First-principles data

We ran DFT-r2SCAN on Rb2Na2IrO4 [P21/c, monoclinic] and found that its energy of formation is -1.41 eV/atom.
We ran r2SCAN+U on Tl2FeF6 [P-1] and found that its mean Bader charge (Tl) is 1.17 e, its mean Bader charge (Fe) is 2.12 e and its mean Bader charge (F) is -0.74 e.
We ran DFT-HSE06 on AgInTe2 [P-4m2] and found that its electronic permittivity is 8.80, its refractive index is 2.97, its birefringence is 0.028, its reflectance below the gap is 0.246 and its electronic polarisability is 23.0 Å³ per formula unit. In experiments on AgInTe2 (I-42d), the electronic permittivity is 6.48 (300 K, E perpendicular to [111]). In experiments on AgInTe2 (chalcopyrite, I-42d), the refractive index is 3.4.
When ZrTiRh [Imma, orthorhombic] is calculated with DFT-r2SCAN, the width of hyperbolic range is 0.00 eV and the mean interband ε2 from 800 to 2500 nm is 44.
We ran r2SCAN+rVV10 on an ε-GaSe(0001)/SnS2(0001) junction and found that its work of separation is 0.271 J/m², its shortest distance across is 3.77 Å and its interface dipole is -0.0685 eV.
We ran rVV10 on Sn4S5Te3 [P3m1, trigonal] and found that its elastic constant C33 is 32.42 GPa, its elastic constant C44 is 6.17 GPa and its Poisson's ratio (Hill average) is 0.349.
When CaRhIr2Ga4 [R-3m, rhombohedral] is calculated with DFT-r2SCAN, the unscreened plasma energy of free electrons is 3.53 eV, the least unscreened plasma energy over polarisations is 1.73 eV, the lowest plasmon is 17.69 eV, the sunlight absorbed by an opaque piece is 46 %, the daylight through a 10 nm film is 23 % and the width of hyperbolic range is 0.00 eV.
When BiSc3S6 [P21/m, monoclinic] is calculated with DFT-r2SCAN, the mean on site force constant (Bi) is 81 N/m, the mean on site force constant (Sc) is 120 N/m and the mean on site force constant (S) is 110 N/m.